DFT results

formula & symmetry & functional & result \\
\hline
ordered Cd$_{0.25}$Hg$_{0.25}$Zn$_{0.5}$Te$_{0.25}$Se$_{0.75}$ & Cm & HSE06 & unit cell volume (16 atoms) 439.9 Å³ \\
ordered Ga$_{0.5}$Al$_{0.5}$N & Ima2 & MACE-MPA-0 (machine-learned potential) & unit cell volume (32 atoms) 357.0 Å³ \\
IrAu3Zn4 & I4/mmm & r2SCAN & unit cell volume (Z = 2) 240.2 Å³ \\
Hf$_{3}$BN & R$\bar{3}$m & r2SCAN & unit cell volume (hexagonal axes) 437.4 Å³; number of atoms in the cell 30 \\
HfSiC2 & P63mc & PBE & unit cell volume 106.0 Å³; number of formula units Z 2 \\
LaPaN$_{2}$Te & I4mm & r2SCAN & unit cell volume (Z = 2) 211.4 Å³; volume per atom 21.14 Å³ \\
Fe$_{5}$Rh$_{3}$O$_{12}$ & P1 & r2SCAN+U & unit cell volume 207.6 Å³; number of atoms in the cell 20 \\
Y$_{2}$InSn$_{3}$ & Amm2 & r2SCAN & unit cell volume (12 atoms) 313.6 Å³ \\
ordered W$_{0.5}$Mo$_{0.5}$Si$_{2}$ & Cmmm & LDA & unit cell volume (12 atoms) 157.2 Å³; volume per atom 13.10 Å³ \\
C5H9NO & P21/c & r2SCAN+rVV10 & unit cell volume 485.1 Å³; number of atoms in the cell 64 \\
Hg$_{4}$As$_{2}$S & P4/mmm & PBE & unit cell volume 179.6 Å³; number of atoms in the cell 7; volume per atom 25.66 Å³ \\
CaPd4In2Sn & R-3m & r2SCAN & unit cell volume (hexagonal axes, Z = 3) 442.6 Å³ \\
pyrite-type nickel diselenide & - & r2SCAN0 & unit cell volume (Z = 4) 228.4 Å³ \\
CdZn$_{2}$O$_{3}$ & Cmc2$_{1}$ & PBE & unit cell volume (24 atoms) 331.0 Å³ \\
Fe$_{2}$BrF$_{5}$ & Imm2 & r2SCAN+rVV10 & unit cell volume (Z = 2) 233.0 Å³ \\
CaAgSe$_{2}$ & P2$_{1}$/c & r2SCAN & unit cell volume (16 atoms) 369.6 Å³; volume per atom 23.10 Å³ \\
LuYAl2O6 & Ibca & r2SCAN & unit cell volume 1835 Å³; number of formula units Z 16 \\
K$_{2}$PaPuO$_{6}$ & P4/mmm & r2SCAN+U & unit cell volume (10 atoms) 160.3 Å³ \\
CdMg$_{3}$Te$_{4}$ & Cm & PBEsol & unit cell volume 537.9 Å³; number of formula units Z 2 \\
Ag$_{8}$In$_{4}$Ga & Pmm2 & r2SCAN & unit cell volume 255.7 Å³; number of formula units Z 1 \\
Cs$_{2}$KAsF$_{6}$ & Fm$\bar{3}$m & r2SCAN+rVV10 & unit cell volume 767.6 Å³; number of atoms in the cell 40 \\
La2NiCoO6 & R-3 & HSE06 & unit cell volume (hexagonal axes, 30 atoms) 339.9 Å³; volume per atom 11.33 Å³ \\
CaPbO$_{3}$ (calcium metaplumbate) & I4/mcm & r2SCAN & unit cell volume (Z = 4) 282.3 Å³ \\
orthorhombic perovskite rubidium niobate & - & r2SCAN+rVV10 & unit cell volume 135.4 Å³; number of atoms in the cell 10 \\
BaAg$_{2}$ZnGe & Imm2 & r2SCAN+SOC & unit cell volume (Z = 2) 231.6 Å³; volume per atom 23.16 Å³ \\
Zr2S3Se & Pm & HSE06+D3(BJ) & unit cell volume 131.1 Å³; number of atoms in the cell 6 \\
B$_{2}$NP & P$\bar{4}$m2 & r2SCAN & unit cell volume (Z = 2) 68.90 Å³ \\
Ca$_{2}$SeTe & P$\bar{6}$m2 & PET-OMAD-S (machine-learned potential) & unit cell volume 139.7 Å³; number of formula units Z 1 \\
Tb$_{2}$C$_{2}$Te & C2/c & r2SCAN & unit cell volume 406.8 Å³; number of formula units Z 4; volume per atom 20.34 Å³ \\
Mg$_{14}$AlSb & P$\bar{6}$m2 & optB88-vdW & unit cell volume 358.8 Å³; number of formula units Z 1 \\
CsNaCd$_{2}$P$_{2}$ & P4mm & HSE06 & unit cell volume 168.9 Å³; number of formula units Z 1; volume per atom 28.15 Å³ \\
Os2TlP2 & I4/mmm & r2SCAN+rVV10 & unit cell volume (10 atoms) 203.0 Å³ \\